Computed values

Calculations on In₂Ga₃AlAs₆ in P3m1 with DFT (PBEsol) yield a unit cell volume of 294.3 Å³ and a number of atoms in the cell of 12. Calculations on C₆H₄ClNO in P2₁ with CHGNet 0.3.0+D3(BJ) (machine-learned potential) (remark: doubtful: it relaxed to a cell whose proportions differ from the given one's by over 8%) yield a unit cell volume of 284.5 Å³, a number of atoms in the cell of 26 and a volume per atom of 10.94 Å³. Calculations on rock-salt GaP in Fm-3m with PET-MAD-S 1.6 (machine-learned potential) yield a unit cell volume of 133.5 Å³, a number of atoms in the cell of 8 and a volume per atom of 16.69 Å³. With MACE-MPA-0 (machine-learned potential), we obtain for SrCd₂ in Imma a unit cell volume of 360.6 Å³ and a number of formula units Z of 4. With MACE-MPA-0 (machine-learned potential), we obtain for MgPd₃ in Cmmm a unit cell volume of 126.2 Å³, a number of formula units Z of 2 and a volume per atom of 15.78 Å³. With PET-OMat-S (machine-learned potential), we obtain for HgGe₂ZnTe₄ in C2/m a unit cell volume of 433.9 Å³, a number of formula units Z of 2 and a volume per atom of 27.12 Å³. With r²SCAN+U, we obtain for Na₃WF₇ in Cm a unit cell volume (22 atoms) of 294.4 Å³ and a volume per atom of 13.38 Å³. Calculations on Cd₂₇Be₆Ga₂S₃₅ in P1 with HSEsol yield a unit cell volume (Z = 1) of 1555 Å³. With PET-OMat-S (machine-learned potential), we obtain for potassium aurate in Cmcm a unit cell volume (Z = 4) of 329.6 Å³. With r²SCAN+rVV10, we obtain for ScSbS₃ in C2/m a unit cell volume (20 atoms) of 472.6 Å³. With r²SCAN+U, we obtain for MnF2 in I41/amd a unit cell volume of 177.5 Å³, a number of atoms in the cell of 12 and a volume per atom of 14.79 Å³. With DFT (PBEsol), we obtain for Pb3Ge4 in R-3m a unit cell volume (hexagonal axes, 42 atoms) of 1275 Å³. Calculations on BaPb2As2O8 in P1 with DFT (PBEsol) yield a unit cell volume (Z = 1) of 198.3 Å³ and a volume per atom of 15.25 Å³. Calculations on cubic Laves phase LaPt₂ with PBE0 yield a unit cell volume of 475.7 Å³ and a number of atoms in the cell of 24. With hybrid DFT (HSE06), we obtain for MgScZn₄ in Pmmm a unit cell volume (Z = 1) of 104.6 Å³. Calculations on ordered Zr₀.₅Ti₀.₅Si in Amm2 with DFT (PBEsol) (remark: doubtful: it relaxed to a cell whose proportions differ from the given one's by over 8%) yield a unit cell volume (8 atoms) of 127.9 Å³. Calculations on Sr₆Rh₂Ag in P-31m with PET-OMat-S (machine-learned potential) yield a unit cell volume of 356.8 Å³ and a number of atoms in the cell of 9. With PET-MAD-S 1.6 (machine-learned potential), we obtain for SiGe5O12 in Cm a unit cell volume of 517.9 Å³ and a number of atoms in the cell of 36. With DFT (PBEsol), we obtain for InAuAs₂ in C2/m a unit cell volume of 172.5 Å³, a number of formula units Z of 2 and a volume per atom of 21.56 Å³. Calculations on PbSnSSe in P-6m2 with rev-vdW-DF2 yield a unit cell volume of 285.7 Å³ and a number of formula units Z of 2. Calculations on Ta₄Al₂CN in P312 with PET-OMat-S (machine-learned potential) yield a unit cell volume of 344.3 Å³, a number of atoms in the cell of 24 and a volume per atom of 14.34 Å³. With DFT (PBEsol), we obtain for YV₂Ga₂ in I4/mmm a unit cell volume (10 atoms) of 170.2 Å³ and a volume per atom of 17.02 Å³. With DFT (PBEsol), we obtain for fluorite-type magnesium fluoride a unit cell volume (12 atoms) of 120.4 Å³. With hybrid DFT (HSE06), we obtain for Ba2Au4InSi3 in P-4m2 a unit cell volume of 223.8 Å³ and a number of formula units Z of 1.